[LDA] molybdenum(V) fluoride (C2/m, no. 12): cell volume V = 612.0 Å³, number of atoms in the cell = 48
[r²SCAN] ScZnAlO4 (Imma): cell volume V (Z = 4) = 297.7 Å³
[MACE-MPA-0 (machine-learned potential)] ZnCdAl4O8 (F-43m): cell volume V = 575.2 Å³, number of atoms in the cell = 56
[r²SCAN] Al2Fe3Tc (Cmmm, no. 65): cell volume V (Z = 2) = 156.4 Å³
[PET-OMat-S (machine-learned potential)] PtPdSi2 (P4mm, no. 99): cell volume V (Z = 1) = 58.87 Å³
[HSE06] NbHf2As (P4/mmm, no. 123): cell volume V (Z = 1) = 75.44 Å³
[r²SCAN] Cr2ZnSe2S2 (F-43m, no. 216): cell volume V = 1079 Å³, number of atoms in the cell = 56
[rev-vdW-DF2] schafarzikite (FeSb2O4): cell volume V (28 atoms) = 431.2 Å³
[r²SCAN] Ta2NbAsP2 (Amm2): cell volume V = 196.6 Å³, number of atoms in the cell = 12, volume per atom = 16.39 Å³
[r2SCAN+rVV10] BiAl2Sb (I-42d, no. 122): cell volume V (16 atoms) = 487.4 Å³, volume per atom = 30.46 Å³
[r2SCAN+rVV10] π-germanium(II) sulfide: cell volume V = 1370 Å³, number of formula units Z = 32
[PET-MAD-S 1.6 (machine-learned potential)] GaV2 (Fmmm, no. 69): cell volume V = 165.0 Å³, number of formula units Z = 4, volume per atom = 13.75 Å³
[r²SCAN] Ca2Cu2Ga (Immm): cell volume V (Z = 2) = 204.9 Å³
[MACE-MPA-0 (machine-learned potential)] NiCu2SiSe4 (Pmn2_1, no. 31): cell volume V (Z = 2) = 331.3 Å³
[BEEF-vdW] InNi6Mo (P4/mmm, no. 123): cell volume V = 101.4 Å³, number of atoms in the cell = 8
[r²SCAN] CsLiMgI4 (I222): cell volume V (Z = 2) = 639.7 Å³
[optPBE-vdW] SnSr4O6 (R-3c, no. 167): cell volume V (hexagonal axes) = 1055 Å³, number of formula units Z = 6, volume per atom = 15.98 Å³
[r²SCAN] SrS3 (P-421m): cell volume V (Z = 2) = 180.7 Å³
[r²SCAN] Ni2In-type GaPtMn: cell volume V (Z = 2) = 90.36 Å³
[PET-MAD-S 1.6+D3(BJ) (machine-learned potential)] Mg4Na2Cs2As3P (I4mm, no. 107): cell volume V = 659.7 Å³, number of formula units Z = 2
[r²SCAN] MgFe3AlZrO9 (P3c1): cell volume V (30 atoms) = 318.9 Å³
[PBEsol, at 300 K with vibrations, on the crystal relaxed again in that] cubic gallium monoarsenide: cell volume V = 182.5 Å³, number of formula units Z = 4
[Stillinger-Weber (force field)] ZnHgSSe (R3m, no. 160): cell volume V (hexagonal axes, 12 atoms) = 285.2 Å³
[r2SCAN+D4] Zn4GeSb4 (P-43m, no. 215): cell volume V (9 atoms) = 235.5 Å³
[r2SCAN+rVV10] Mn2Sc2Se5 (P-1): cell volume V (Z = 3) = 597.5 Å³, volume per atom = 22.13 Å³
[r²SCAN] Zn5MgSe4Te2 (P31m, no. 157): cell volume V (Z = 1) = 303.1 Å³
[MACE-MPA-0 (machine-learned potential)] In11Hf5 (P4mm, no. 99): cell volume V (Z = 1) = 354.2 Å³
[r²SCAN] Ag2Ba2Na (P4/mbm, no. 127): cell volume V (Z = 2) = 363.5 Å³
[PBE+D3(BJ)] W2Nb2Se7Te (Cm, no. 8): cell volume V = 503.4 Å³, number of formula units Z = 2, volume per atom = 20.97 Å³
[PBEsol] Pt6Sr4O19 (I23, no. 197): cell volume V = 779.5 Å³, number of atoms in the cell = 58
[PET-OMat-S (machine-learned potential)] GaIn2SbAs2 (P3m1, no. 156): cell volume V (6 atoms) = 180.1 Å³, volume per atom = 30.02 Å³
[LDA] rock-salt calcium monoselenide (Fm-3m, no. 225): cell volume V (Z = 4) = 194.7 Å³, volume per atom = 24.34 Å³